| formula | symmetry | functional | result |
|---|---|---|---|
| CsAlF4 | P4/nbm | GGA-PBE | unit cell volume 259.2 Å³; number of atoms in the cell 12 |
| lanthanum yttrium scandium antimonide (La$_{3}$YSc$_{4}$Sb$_{4}$) | I4mm | PET-MAD-S 1.6 (machine-learned potential) | unit cell volume 665.8 Å³; number of atoms in the cell 24 |
| Bi2CeLi3 | P-3m1 | r²SCAN | unit cell volume (Z = 1) 145.2 Å³ |
| zirconium tungsten nitride (ZrWN) | P3m1 | GGA-PBEsol | unit cell volume 41.12 Å³; number of formula units Z 1 |
| bismuth ruthenium iron oxide (Bi$_{2}$RuFeO$_{6}$) | R3 | SevenNet-0 (machine-learned potential) | unit cell volume (hexagonal axes) 394.8 Å³; number of formula units Z 3; volume per atom 13.16 Å³ |
| KLiO$_{7}$P$_{2}$Zn | Pmc2$_{1}$ | r²SCAN | unit cell volume 643.2 Å³; number of atoms in the cell 48 |
| sodium magnesium indium bromide (NaMgInBr$_{6}$) | P$\bar{3}$1c | r2SCAN+rVV10 | unit cell volume 515.5 Å³; number of atoms in the cell 18 |
| In$_{8}$S$_{3}$Se$_{3}$Te$_{2}$ | P3m1 | PBE+D3(BJ)+SOC | unit cell volume 470.7 Å³; number of formula units Z 1 |
| SrNi2Ge | P63/mmc | r²SCAN | unit cell volume (8 atoms) 152.2 Å³ |
| LuMn6Sn4Ge2 | P6/mmm | GGA-PBE | unit cell volume (Z = 1) 212.7 Å³ |
| L12 Pt$_{3}$Sc | Pm$\bar{3}$m | optB88-vdW | unit cell volume (Z = 1) 64.60 Å³ |
| intermetallic CaY$_{5}$Al$_{3}$ | P6$_{3}$/mcm | r²SCAN | unit cell volume (18 atoms) 483.8 Å³ |
| intermetallic CrNi$_{3}$Pt$_{12}$ | P4/mmm | r²SCAN | unit cell volume 230.6 Å³; number of formula units Z 1; volume per atom 14.41 Å³ |
| ordered CdS$_{0.4}$Se$_{0.4}$Te$_{0.2}$ | R3m | Stillinger-Weber (force field) | unit cell volume (hexagonal axes) 829.0 Å³; number of atoms in the cell 30 |
| BK$_{3}$P$_{2}$ | Immm | r2SCAN+rVV10 | unit cell volume (12 atoms) 346.6 Å³ |
| LiAlPF | P63mc | PET-MAD-S 1.6 (machine-learned potential) | unit cell volume 107.0 Å³; number of atoms in the cell 8 |